crystal & symmetry & system & functional & remark & net magnetic moment μ [μB/atom] & expt. \\
\hline
Y-Sc-Ni compound YScNi & C2/m & - & r2SCAN meta-GGA & - & 0.11 & - \\
manganese titanium oxide (Mn$_{2}$Ti$_{3}$O$_{8}$) & C2/m & - & r2SCAN+U+rVV10 & - & 0.00 & - \\
radium yttrium uranium oxide (Ra$_{2}$YUO$_{6}$) & I4/m & - & r2SCAN+U & - & 0.00 & - \\
RuPd3Co2Si3 & Amm2 & - & rVV10 & - & 0.24 & - \\
CaLa2SnO & P4/mmm & - & r2SCAN+rVV10 & - & 0.12 & - \\
lead titanium oxide (Pb$_{3}$TiO$_{5}$) & Pmmn & - & r2SCAN meta-GGA & - & 0.00 & - \\
YNi4Cd & F-43m & - & r2SCAN meta-GGA & - & 0.10 & - \\
O$_{6}$Si$_{2}$Zr & C2/c & - & HSE06 hybrid DFT & - & 0.00 & - \\
Ca-Sc-Ni compound CaSc$_{2}$Ni & P2$_{1}$/m & - & r2SCAN meta-GGA & the magnetic order is undecided & 0.02 & - \\
Ra2La2Cu2Ti2O11 & P4/mmm & - & r2SCAN+U & - & 0.00 & - \\
Mn-Co-Al compound Mn$_{2}$CoAl & F$\bar{4}$3m & ε$_{biax}$ = +1.5% in the (110) plane & DFT (PBEsol) & doubtful & 0.50 & unstrained Mn2CoAl (inverse Heusler, F-43m): saturation moment per atom 0.487 μB (arc-melted) \\
Ag$_{2}$CeRb$_{2}$Te$_{4}$ & C2/m, No. 12 & - & r2SCAN+rVV10 & - & 0.00 & - \\
BaV3Rh5 & Cmcm & - & r2SCAN meta-GGA & - & 0.00 & - \\
cesium lithium hafnium oxide (Cs$_{2}$Li$_{2}$HfO$_{4}$) & Cmce & - & HSE06 hybrid DFT & - & 0.00 & - \\
AlLaS$_{5}$Si & P2$_{1}$2$_{1}$2$_{1}$ & - & r2SCAN+rVV10 & - & 0.00 & - \\
Cr$_{3}$Cu$_{2}$SbSe$_{8}$ & R$\bar{3}$m & ↑↑↓ spin order & HSE06 hybrid DFT & - & 0.20 & - \\